First-principles data

Compound & Symmetry & Functional & Result \\
\hline
NiV2O5 & C2/c & PET-OMat, harmonic, on a structure that the potential relaxed and DFT didn't & ratio of the lowest phonon gap's upper edge to its lower (1 if there is no gap) by a learned potential 1.05; zero-point energy by a learned potential 70.2 meV per atom; vibrational entropy at 298 K by a learned potential 134.4 J/(mol K) \\
HfTi4Bi4 & I4/m & DFT-r2SCAN & energy above hull 4 meV/atom; cohesive energy 4.06 eV/atom; states at Fermi level 0.53 per eV per atom; unenhanced Sommerfeld coefficient 11.16 mJ/(mol K²); density 9.14 g/cm³; formation energy with spin-orbit coupling -0.220 eV/atom \\
WFe2Zn & Fm-3m & DFT-r2SCAN & energy above hull 134 meV/atom; cohesive energy 4.57 eV/atom; states at Fermi level 0.28 per eV per atom; unenhanced Sommerfeld coefficient 2.68 mJ/(mol K²); density 11.57 g/cm³; formation energy with spin-orbit coupling 0.133 eV/atom \\
TiFeAl & I4mm & r2SCAN+DMFT at 600 K with a fixed double counting & magnetic ions' share of the states at the poorer edge of the gap by DMFT, taken as 0 if there is no gap or a wide band sets it 0.00 %; electronic heat capacity coefficient by DMFT 22.5 mJ/(mol K²) \\